We ran r2SCAN with HSE06 band edges on an aluminum monovacancy in ordered Ga₀.₂Al₀.₈P (Imm2, orthorhombic) (Wyckoff position 4d (0, 0.4, 0), growth conditions most favorable for the defect) (remark: further charges may be stable) and found that its formation energy (charge +3, Fermi level at VBM) is 0.83 eV, its formation energy (charge +2, Fermi level at VBM) is 1.73 eV, its formation energy (charge +1, Fermi level at VBM) is 2.45 eV, its formation energy (charge 0, Fermi level at VBM) is 4.02 eV, its formation energy (charge -1, Fermi level at VBM) is 4.85 eV and its formation energy (charge -2, Fermi level at VBM) is 6.34 eV. When Mg₁₆GaAl₁₂ (I4̄3m, cubic) is calculated with r²SCAN, the unscreened plasma frequency is 4.45 eV, the RMS Fermi velocity is 6.96 ×10⁵ m/s and the ρλ is 19.2 ×10⁻¹⁶ Ω m². We ran r²SCAN on SrCa(O2)2 (C2) and found that its maximum Pockels coefficient r_max is 0.81 pm/V, its maximum n³r is 5.02 pm/V and its max. EO figure of merit n³r/εr (εr parallel to the field) is 0.61 pm/V. In experiments on MgFeSi2O6 (hypersthene, Pbca), the formation enthalpy is -658.6 kcal/mol. When clinopyroxene MgFeSi2O6 (C2/c) is calculated with r²SCAN, the E_f is -2.68 eV per atom. When SrSO₄ (strontium sulfate) (I4₁/a, tetragonal) is calculated with r²SCAN, the elastic tensor component C16 is -23.1 GPa. We ran HSE on BaVF₅ (C2/c, monoclinic) and found that its largest magnitude of the magnetisation integrated over one V-centred atomic sphere is 1.51 μ_B. We ran SCAN on PtAl7 (P2/m) and found that its V/N is 15.3 A^3/atom. When ordered Mg₀.₂₅Zn₀.₇₅ (Pmmn, orthorhombic) is calculated with r²SCAN, the mean Mg Bader volume is 6.5 Å³ and the mean Zn Bader volume is 19.3 Å³. When Th3P4-type hafnium(IV) nitride is calculated with r²SCAN, the directionally averaged linear thermal expansion coefficient αL at 1000 K is 11.5 ×10⁻⁶ K⁻¹ and the directionally averaged linear thermal expansion coefficient αL at 1300 K is 11.6 ×10⁻⁶ K⁻¹. When CdGa₂SiAs₄ (I4̄2m, tetragonal) is calculated with HSE, the theoretical smallest direct gap is 1.18 eV and the bandgap calculated with spin–orbit coupling (SOC) is 1.10 eV. We ran optPBE-vdW on D019 WCo3 (P63/mmc) and found that its density of states within about 0.4 eV of the Fermi energy is 0.866 states/eV per atom, its spin polarisation near the Fermi level is -4.72 % and its highest spin magnetic moment among all atomic sites is 0.345 μ_B. We ran r²SCAN on LiYTi₂O₆ (Pmc2₁, orthorhombic) and found that its V/N is 10.8 A^3/atom. When C₁₁H₁₈N₈O₃ (Pmn2₁, orthorhombic) is calculated with r2SCAN+rVV10 shifted to the HSE06 gap, the RI at 589 nm (along a) is 1.76, the refractive index n along [010] at λ = 589 nm is 1.58 and the refractive index along the c axis at 589 nm is 1.69. We ran r²SCAN on GdPtAs (P6₃/mmc, hexagonal) and found that its net magnetization is 2.36 μ_B/atom. We ran r²SCAN on the (100) surface plane of MgPt₂In (I4/mmm, tetragonal) (film 4.2 angstroms in thickness) and found that its E_vac − EF is 4.02 eV. When ordered W₀.₇₅Mo₀.₂₅Te₀.₅Se₀.₅S (P3m1, trigonal) is calculated with r2SCAN+rVV10, the Re εr at 633 nm wavelength is 18 and the ε2 at 633 nm is 8.0. We ran PET-MAD-S 1.6 (machine-learned potential) on Sr₂AuP (R3m, rhombohedral) and found that its E_f is -1.01 eV per atom. When NiBrCl2 (P-1) is calculated with r2SCAN+U+rVV10, the net magnetization is 0.50 μ_B/atom. We ran PET-OMat-S+D3(BJ) (machine-learned potential) on PbMg₄Se₅ (Imm2, orthorhombic) and found that its frequency of the lowest Γ-point optical mode (negative values denote imaginary frequencies) is 26.45 1/cm. When Y₃Ag₃TiS₈ (R3̄m, rhombohedral) is calculated with r2SCAN+SOC (remark: The undoped crystal's own electrons and holes change the coefficient by 10 μV/K or more up to 10¹⁹ per cm³ at 900 K, and the second set's often at heavier doping and lower temperature too. Those values hang on the gap, and on giving electrons and holes the same relaxation time. r2SCAN usually makes a gap too narrow. HSE06 gives these bands a gap of 1.70 eV), the σ/τ (undoped, 600 K) is 0.0045 ×10¹⁸ per Ω m s and the σ/τ (undoped, 900 K) is 0.13 ×10¹⁸ per Ω m s. When Nb2Ni3Co (R-3m) is calculated with MACE-MPA-0 (machine-learned potential), the frequency of the lowest Γ-point optical mode (negative values denote imaginary frequencies) is 24.95 1/cm. We ran r2SCAN with HSE06 band edges on a sulfur-for-phosphorus substitution in HgP₂ (P4₃2₁2, tetragonal) (site multiplicity 8, Wyckoff letter b, coordinates 0.02, 0.02, 0.63) and found that its transition level ε(+1/−1) measured from the VBM is 1.32 eV and its transition level ε(+1/−1) measured down from the CBM is 0.49 eV. We ran MS0 on Cu2InGaO4 (P2/m) and found that its V/N is 12.4 A^3/atom. When Nb2SeS2 (P21/m) is calculated with r2SCAN+rVV10, the E_f is -1.18 eV per atom. We ran HSE on a neutral Ga vacancy (site 3 of 5) in Ca2Ga7Ge (P-4m2) (30-atom cell, from the pure elements) (remark: doubtful: it includes the strain energy of another functional's geometry) and found that its E_f is 0.35 eV. We ran r²SCAN on Si 2p core-level photoemission in La₂Ni₃Si₂ (P2₁/c, monoclinic) (reference: silicon, in space group 227) and found that its EB referred to the Fermi level is 98.23 eV, its core-level ΔEb is -0.56 eV, its initial-state contribution to the binding energy shift is -0.22 eV and its core-hole screening contribution to the binding energy shift is -0.34 eV. We ran r2SCAN with HSE06 band edges on interstitial hydrogen in ZnWO₃F₂ (Cmcm, orthorhombic) and found that its luminescence band width at 300 K for capture of a hole by the defect with charge 0 is 0.72 eV. We ran r²SCAN on TiAuGaAl (Pmmm, orthorhombic) and found that its CIE L* is 74, its CIELAB a* (+ red, − green) is 0.00, its CIE 1976 b* coordinate is 1 and its CIE 1976 a,b chroma is 1. When Au₂InGe (R3̄m, rhombohedral) is calculated with r²SCAN, the optical reflectivity R at 450 nm is 81 %, the optical reflectivity R at 550 nm is 82 %, the optical reflectivity R at 633 nm is 80 % and the optical reflectivity R at 650 nm is 81 %. We ran optPBE-vdW on Ba2MoW5Se6 (Pm) (remark: doubtful) and found that its density of states within about 0.4 eV of the Fermi energy is 0.409 states/eV per atom. When Sc₂Ti₃Si₄ (P2₁/c, monoclinic) is calculated with r²SCAN, the modulus of rigidity is 91 GPa and the Young's modulus of elasticity is 220 GPa. We ran HSE on RbRhPuS3 (P21/m) and found that its theoretical band gap is 0.00 eV.